Calculated properties

Q: What does DFT (PBEsol) give for Co₂AgAl₃ (space group No. 123)?
A: The unit cell volume (6 atoms) is 76.90 Å³.

Task: estimate the DFT (r2SCAN) result for NaSrAsO4 (space group Pnma).
Answer: cell volume (Z = 4) 438.8 Å³

Task: estimate the hybrid DFT (HSE06) result for LaAu₂B₂C (space group No. 139).
Answer: cell volume (12 atoms) 174.2 Å³

Q: What does r2SCAN+rVV10 give for SnPbTe₂ (space group No. 123)?
A: The conventional cell volume (Z = 1) is 132.0 Å³.